{"formula": "Cu₅ZnAl₂", "sg": "No. 139", "xc": "r2SCAN meta-GGA", "ρ × λ (worst axis) [×10⁻¹⁶ Ω m²]": 9.19}
{"formula": "α-caesium bifluoride", "sg": "No. 140", "case": "hole-type charge carriers", "xc": "r²SCAN + spin-orbit coupling", "Seebeck coefficient at 900 K and a carrier concentration of 1e+18 cm⁻³ [uV/K]": 894, "Seebeck coefficient at 900 K and a carrier concentration of 1e+19 cm⁻³ [uV/K]": 695, "Seebeck coefficient at 900 K and a carrier concentration of 1e+20 cm⁻³ [uV/K]": 497, "Seebeck coefficient at 900 K and a carrier concentration of 1e+21 cm⁻³ [uV/K]": 301}
{"formula": "BaCrF₆", "sg": "No. 12", "xc": "r²SCAN+U", "percent expansion of the a axis for 1% volume expansion": 0.28, "percent change in lattice parameter b per 1% change in volume": 0.39, "Δc/c (%) per 1% ΔV/V": 0.32}
{"formula": "TiNb2Cd", "sg": "P42/mmc", "xc": "DFT (PBEsol)", "heat of formation [eV per atom]": 0.09}
{"formula": "Y₆SbTe₃S₂", "sg": "No. 12", "xc": "r²SCAN+rVV10", "elastic constant C44 [GPa]": 59.6, "elastic constant C55 [GPa]": 59.7, "elastic constant C66 [GPa]": 41.6, "elastic constant C15 [GPa]": -24.8, "elastic constant C25 [GPa]": 25.5, "elastic constant C35 [GPa]": 0.4}
{"formula": "wurtzite AlN", "sg": "P63mc", "case": "Ca on Al's site next to S on N's site", "xc": "HSE06 hybrid DFT", "binding energy E_b (energy released on pairing) for Ca(Al)• + S(N)• -> (Ca(Al)-S(N))•• [eV]": -0.13, "binding energy E_b (energy released on pairing) for Ca(Al)× + S(N)• -> (Ca(Al)-S(N))• [eV]": 0.15, "binding energy E_b (energy released on pairing) for Ca(Al)′ + S(N)• -> (Ca(Al)-S(N))× [eV]": 0.41}
{"formula": "VAgSi2", "sg": "P4/mmm", "xc": "PET-OMAD-S (machine-learned potential)", "remark": "without LO-TO splitting", "top zone-centre optical mode [cm-1]": 355}
{"formula": "Ba2VO4", "sg": "I4/mmm", "xc": "HSE06 hybrid DFT", "theoretical band gap [eV]": 2.69}
{"formula": "Ag₂MgSnSe₄", "sg": "No. 82", "xc": "r²SCAN+rVV10 shifted to the HSE06 gap", "real part of the refractive index at 589 nm with the electric field perpendicular to c": 2.99, "refractive index along the c axis at 589 nm": 2.89}
{"formula": "NaGaTe₂", "sg": "No. 140", "xc": "r²SCAN+rVV10", "theoretical direct band gap [eV]": 0.62, "theoretical E_g^SOC [eV]": 0.40}
{"formula": "θ-CuGa₂", "sg": "No. 123", "xc": "r2SCAN meta-GGA", "elastic constant C11 [GPa]": 129, "elastic constant C12 [GPa]": 76.2, "elastic constant C13 [GPa]": 62.8, "elastic constant C33 [GPa]": 210, "elastic constant C44 [GPa]": 51.4, "elastic constant C66 [GPa]": 58.4}
{"formula": "Ba₂In₄GaGe₃", "sg": "No. 115", "xc": "r2SCAN meta-GGA", "number of 5p electrons per barium atom in filled states": 5.9, "centroid of the occupied Ba 5p PDOS (E_F = 0) [eV]": -14.43, "number of 5s electrons per indium atom in filled states": 1.2, "centroid of the occupied In 5s PDOS (E_F = 0) [eV]": -5.80, "number of 5p electrons per indium atom in filled states": 2.0, "centroid of the occupied In 5p PDOS (E_F = 0) [eV]": -3.89}
{"formula": "Mn₂Pt₅In", "sg": "No. 55", "xc": "r2SCAN meta-GGA", "average QTAIM atomic volume of Mn [Å^3]": 10.2, "average QTAIM atomic volume of Pt [Å^3]": 18.2, "average QTAIM atomic volume of In [Å^3]": 13.8}
{"formula": "strontium orthoborate", "sg": "No. 167", "case": "neutral O-site vacancy (V(O)), in the oxygen-rich limit", "xc": "r2SCAN meta-GGA", "formation energy of the unrelaxed defect [eV]": 6.78, "total magnetic moment change ΔM [μB]": 0.0}
{"formula": "niobium disulphide", "sg": "No. 205", "xc": "r²SCAN+D3(BJ)", "theoretical band gap [eV]": 0.00, "experiment": "NbS2 (phase not stated): band gap = 0 eV (a metal, no gap)"}
{"formula": "SrYbAl3O7", "sg": "Cmm2", "xc": "r2SCAN meta-GGA", "EFG V_zz (Sr) [×10²¹ V/m²]": -7.87, "EFG asymmetry (Sr)": 0.68, "abs(C_Q) for Sr [MHz]": 58.0, "highest nuclear quadrupole resonance frequency of strontium [MHz]": 9.30}
{"formula": "CrZr₂Se₄", "sg": "No. 12", "xc": "r2SCAN meta-GGA", "shear modulus of elasticity [GPa]": 38.1, "elastic modulus [GPa]": 93.9, "lateral contraction ratio ν": 0.23, "theoretical density [g/cc]": 5.89, "hydrostatic bulk modulus [GPa]": 57.6, "A_U": 0.35}
{"formula": "Zr5Fe4Zn", "sg": "P4/mmm", "xc": "r2SCAN meta-GGA", "Bader partial charge averaged over Zr sites [e]": 1.22, "Bader partial charge averaged over Fe sites [e]": -1.26, "Bader partial charge averaged over Zn sites [e]": -1.07}
{"formula": "MnPtI6", "sg": "P-31m", "xc": "r²SCAN+U+rVV10", "E_hull [meV/atom]": 36, "theoretical density [g/cc]": 5.77, "DFT+SOC formation energy [eV per atom]": -0.369}
{"formula": "KLaPdO3", "sg": "C2/m", "case": "electrons", "xc": "r²SCAN + spin-orbit coupling", "remark": "The undoped crystal's own electrons and holes change the coefficient by 10 μV/K or more up to 10¹⁸ per cm³ at 600 K and up to 10¹⁹ at 900 K, and the second set's often at heavier doping and lower temperature too. Those values hang on the gap, and on giving electrons and holes the same relaxation time. r2SCAN usually makes a gap too narrow. HSE06 gives these bands a gap of 2.19 eV", "Seebeck coefficient at 900 K and a carrier concentration of 1e+18 cm⁻³ [uV/K]": -369, "Seebeck coefficient at 900 K and a carrier concentration of 1e+19 cm⁻³ [uV/K]": -410, "Seebeck coefficient at 900 K and a carrier concentration of 1e+20 cm⁻³ [uV/K]": -298, "Seebeck coefficient at 900 K and a carrier concentration of 1e+21 cm⁻³ [uV/K]": -118}
{"formula": "CaIn₂", "sg": "No. 194", "case": "hole-type charge carriers", "xc": "HSE06 + spin-orbit coupling", "Seebeck coefficient at 900 K and a carrier concentration of 1e+18 cm⁻³ [uV/K]": -33, "Seebeck coefficient at 900 K and a carrier concentration of 1e+19 cm⁻³ [uV/K]": -33, "Seebeck coefficient at 900 K and a carrier concentration of 1e+20 cm⁻³ [uV/K]": -30, "Seebeck coefficient at 900 K and a carrier concentration of 1e+21 cm⁻³ [uV/K]": 18}
{"formula": "InAsO₄·H₂O", "sg": "No. 2", "xc": "r2SCAN meta-GGA", "max. phonon frequency [cm-1]": 3435, "highest zone-center longitudinal optical phonon frequency [cm-1]": 3435, "average phonon frequency [cm-1]": 676, "Θ_D from the first moment of the phonon DOS [K]": 1297, "width of the largest phonon bandgap [cm-1]": 1707, "zero-point energy [meV/atom]": 125.8}
{"formula": "NdCuS₂", "sg": "No. 14", "case": "S-site Cl (Cl(S)), at (0.09, 0.73, 0.5) on a 4e lattice site", "xc": "r²SCAN with HSE06 band edges", "remark": "4f levels left out", "charge-state transition level (0/+1) referenced to the VBM [eV]": 2.05, "charge-state transition level (0/+1) under the CBM [eV]": 0.02}
{"formula": "C₁₀H₄Br₂N₄S₄", "sg": "No. 14", "case": "under 3 GPa pressure", "xc": "TASK", "electron effective mass [m0]": 1.64}
{"formula": "Ho₅In₂Te₂", "sg": "No. 64", "xc": "r2SCAN meta-GGA", "remark": "4f moments left out", "largest atom-resolved magnetic moment [μB]": 0.32, "μ_0M_s [T]": 0.14, "unsigned degree of spin polarisation at E_F [%]": 70, "ferromagnetic stabilization energy relative to the lowest competing magnetic order [meV per magnetic atom]": 13}
{"formula": "BaCo₂B₂", "sg": "No. 139", "xc": "r2SCAN meta-GGA", "average QTAIM atomic volume of Ba [Å^3]": 25.1, "average QTAIM atomic volume of Co [Å^3]": 12.2, "average QTAIM atomic volume of B [Å^3]": 12.5}
{"formula": "AgZrVO₅", "sg": "No. 15", "xc": "r2SCAN meta-GGA", "remark": "has imaginary modes", "electronic part of the relative permittivity (ε_el)": 4.55, "refractive index (RI)": 2.13, "n_max − n_min": 0.109, "normal-incidence reflectance below the band gap": 0.131, "electronic polarizability volume [Å³ per formula unit]": 14.9, "highest polar LO phonon frequency [cm-1]": 918}
{"formula": "NbCoPt2", "sg": "Pmmn", "xc": "r²SCAN + spin-orbit coupling", "orbital magnetic moment of cobalt with spins along the b axis [μB]": 0.059, "orbital moment of Co for c-axis magnetisation [μB]": 0.039}
{"formula": "SrCaPbCl₆", "sg": "No. 102", "xc": "r²SCAN shifted to the HSE06 gap + spin-orbit coupling", "static index of refraction (electronic only)": 1.77, "electronic part of the relative permittivity (ε_el)": 3.13, "refractive index at 589 nm": 1.81, "birefringence Δn at long wavelengths": 0.044, "589 nm birefringence": 0.046, "Abbe number": 25}
{"formula": "BaSrCu₂S₂F₂", "sg": "No. 99", "case": "(100) facet, outermost layer BaCuSF, subsurface SrCuSF, from the bulk band edges", "xc": "r2SCAN meta-GGA", "surface electron affinity (EA) [eV]": 0.90}
{"formula": "Pa₂Co₄GaP₃", "sg": "No. 115", "xc": "r2SCAN meta-GGA", "volume per atom [Å3/atom]": 14.1}
{"formula": "h-tungstic oxide", "sg": "No. 191", "case": "W-site Mn (Mn(W)), Mn doping level: 16.7%", "xc": "PBEsol+U", "remark": "doubtful: the moment doesn't fit the electron count, so bands are partly filled on this k-mesh", "total magnetization of the cell [μB]": 1.579, "largest local spin magnetic moment μ_spin [μB]": 2.873}